Crystal & Method & Intraband plasma frequency Ω$_p$ [eV] & Fermi velocity v$_F$ (rms) [×10⁶ m/s] & Logarithmic average phonon frequency ω$_{log}$ [meV] & λ-weighted rms phonon frequency √⟨ω²⟩ [meV] & λ⟨ω²⟩ [meV²] & Phonon energy ħω where cumulative λ(ω) reaches λ/2 [meV] \\
\hline
C14 Ir$_2$Mg & r²SCAN & 4.6 & 0.41 & 11 & 14 & 130 & 12 \\